Computed values

* LiSiB in #216: a learned potential, harmonic, on a structure that the potential relaxed and DFT didn't first phononic band gap edge ratio from a machine-learned interatomic potential (upper/lower, 1 when there is no gap) 1.02, ZPE (MLIP) 89.8 meV atom⁻¹, vibrational entropy at 298 K by a learned potential 31.8 J/(mol K)
* Au3InSn2 in #139: r2SCAN E_above_hull 57 meV atom⁻¹, E_coh per atom 3.33 eV/atom, DOS at the Fermi level 0.42 per eV per atom, Sommerfeld parameter γ from the bare DOS at EF 5.88 mJ/(mol K²), density 11.34 g/cc, ΔEf with SOC -0.125 eV/atom